Calculated properties

## clinopyroxene CaMgGe2O6
r2SCAN shifted to the HSE06 gap results
direct-transition absorption onset at α = 1 × 10⁴ cm⁻¹: 4.76 eV
theoretical blueshift of the absorption onset from the bandgap: 0.20 eV
direct-transition absorption onset at α = 10 × 10⁴ cm⁻¹: 5.85 eV
coefficient of direct absorption for 589 nm light: 0.00 per μm
ideal solar conversion efficiency of a 0.5 micron thick PV cell without phonon-assisted absorption: 0.0 %

## Ba4La2RuSbO12 (C2/m)
r2SCAN shifted to the HSE06 gap results
direct-transition absorption onset at α = 1 × 10⁴ cm⁻¹: 3.11 eV
theoretical blueshift of the absorption onset from the bandgap: 0.26 eV
direct-transition absorption onset at α = 10 × 10⁴ cm⁻¹: 3.16 eV
coefficient of direct absorption for 589 nm light: 0.00 per μm
ideal solar conversion efficiency of a 0.5 micron thick PV cell without phonon-assisted absorption: 2.5 %

## dibasic lead sulfate (Pb3O2(SO4)) (P21/m)
r2SCAN+rVV10 shifted to the HSE06 gap results
direct-transition absorption onset at α = 1 × 10⁴ cm⁻¹: 3.94 eV
theoretical blueshift of the absorption onset from the bandgap: 0.06 eV
direct-transition absorption onset at α = 10 × 10⁴ cm⁻¹: 4.48 eV
coefficient of direct absorption for 589 nm light: 0.00 per μm
ideal solar conversion efficiency of a 0.5 micron thick PV cell without phonon-assisted absorption: 0.0 %

## alpha-MoO3
r2SCAN+rVV10 shifted to the HSE06 gap results
direct-transition absorption onset at α = 1 × 10⁴ cm⁻¹: 4.29 eV
theoretical blueshift of the absorption onset from the bandgap: 1.01 eV
direct-transition absorption onset at α = 10 × 10⁴ cm⁻¹: 4.42 eV
coefficient of direct absorption for 589 nm light: 0.00 per μm
ideal solar conversion efficiency of a 0.5 micron thick PV cell without phonon-assisted absorption: 0.0 %

## SrCu2(SeO3)2Cl2 (P21)
r2SCAN shifted to the HSE06 gap results
direct-transition absorption onset at α = 1 × 10⁴ cm⁻¹: 3.64 eV
theoretical blueshift of the absorption onset from the bandgap: 0.06 eV
direct-transition absorption onset at α = 10 × 10⁴ cm⁻¹: 3.87 eV
coefficient of direct absorption for 589 nm light: 0.00 per μm
ideal solar conversion efficiency of a 0.5 micron thick PV cell without phonon-assisted absorption: 0.7 %

## La2HgO4 (C2/m)
r2SCAN shifted to the HSE06 gap results
direct-transition absorption onset at α = 1 × 10⁴ cm⁻¹: 4.26 eV
theoretical blueshift of the absorption onset from the bandgap: 0.46 eV
direct-transition absorption onset at α = 10 × 10⁴ cm⁻¹: 4.67 eV
coefficient of direct absorption for 589 nm light: 0.00 per μm
ideal solar conversion efficiency of a 0.5 micron thick PV cell without phonon-assisted absorption: 0.0 %

## AcCrAsO6 (C2)
r2SCAN+U shifted to the HSE06 gap results
direct-transition absorption onset at α = 1 × 10⁴ cm⁻¹: 2.83 eV
theoretical blueshift of the absorption onset from the bandgap: 0.02 eV
direct-transition absorption onset at α = 10 × 10⁴ cm⁻¹: 3.97 eV
coefficient of direct absorption for 589 nm light: 0.00 per μm
ideal solar conversion efficiency of a 0.5 micron thick PV cell without phonon-assisted absorption: 5.5 %

## C10H4F2 (P21/c)
r2SCAN+rVV10 shifted to the HSE06 gap results
direct-transition absorption onset at α = 1 × 10⁴ cm⁻¹: 3.68 eV
theoretical blueshift of the absorption onset from the bandgap: 0.00 eV
direct-transition absorption onset at α = 10 × 10⁴ cm⁻¹: 3.75 eV
coefficient of direct absorption for 589 nm light: 0.00 per μm
ideal solar conversion efficiency of a 0.5 micron thick PV cell without phonon-assisted absorption: 0.6 %

## Bi5O7(NO3) (P21/c)
r2SCAN shifted to the HSE06 gap results
direct-transition absorption onset at α = 1 × 10⁴ cm⁻¹: 4.00 eV
theoretical blueshift of the absorption onset from the bandgap: 0.09 eV
direct-transition absorption onset at α = 10 × 10⁴ cm⁻¹: 4.71 eV
coefficient of direct absorption for 589 nm light: 0.00 per μm
ideal solar conversion efficiency of a 0.5 micron thick PV cell without phonon-assisted absorption: 0.0 %

## SiPBr (Pmn21)
r2SCAN+rVV10 shifted to the HSE06 gap results
direct-transition absorption onset at α = 1 × 10⁴ cm⁻¹: 3.31 eV
theoretical blueshift of the absorption onset from the bandgap: 0.44 eV
direct-transition absorption onset at α = 10 × 10⁴ cm⁻¹: 3.82 eV
coefficient of direct absorption for 589 nm light: 0.00 per μm
ideal solar conversion efficiency of a 0.5 micron thick PV cell without phonon-assisted absorption: 2.3 %

## BaInAlF6 (P3m1)
r2SCAN shifted to the HSE06 gap results
direct-transition absorption onset at α = 1 × 10⁴ cm⁻¹: 5.42 eV
theoretical blueshift of the absorption onset from the bandgap: 0.32 eV
direct-transition absorption onset at α = 10 × 10⁴ cm⁻¹: 5.45 eV
coefficient of direct absorption for 589 nm light: 0.00 per μm
ideal solar conversion efficiency of a 0.5 micron thick PV cell without phonon-assisted absorption: 0.0 %

## TlBa2NbO6 (I4/m)
r2SCAN shifted to the HSE06 gap results
direct-transition absorption onset at α = 1 × 10⁴ cm⁻¹: 4.31 eV
theoretical blueshift of the absorption onset from the bandgap: 0.76 eV
direct-transition absorption onset at α = 10 × 10⁴ cm⁻¹: 4.65 eV
coefficient of direct absorption for 589 nm light: 0.00 per μm
ideal solar conversion efficiency of a 0.5 micron thick PV cell without phonon-assisted absorption: 0.0 %